Calculations on a (110)-oriented surface of Ba2Al2S5 (space group C2/c) (S termination above Ba) with r²SCAN+rVV10 yield an E_surf of 0.7 J/m².

Calculations on a (112)-oriented surface of CoNiSi4 (space group P4/mmm) (non-spin-polarized) with DFT-r2SCAN yield an E_surf of 1.8 J/m².

With r²SCAN+rVV10, we obtain for a (10-12)-oriented surface of magnesium telluride (space group P6422) an E_surf of 0.3 J/m².

With r²SCAN+SOC, we obtain for a (010)-oriented surface of BaCaSn (space group Pnma) (d_slab = 7.9 Å) (remark: doubtful: it includes the strain energy of another functional's geometry) an E_surf of 0.7 J/m².

Calculations on a (01-18)-oriented surface of Hf4CN3 (space group R-3m) with DFT-r2SCAN yield an E_surf of 1.7 J/m².

With DFT-r2SCAN, we obtain for a (100)-oriented surface of RbSr2BiO5 (space group Immm) (d_slab = 8.5 Å) an E_surf of 0.7 J/m².

Calculations on a (010)-oriented surface of FePd5 (space group Cmmm) (d_slab = 11.4 Å) with DFT-r2SCAN (remark: doubtful: it includes the strain energy of another functional's geometry) yield an E_surf of 1.6 J/m².

With DFT-r2SCAN, we obtain for a (101)-oriented surface of AgAu4 (space group I4/m) an E_surf of 1.1 J/m².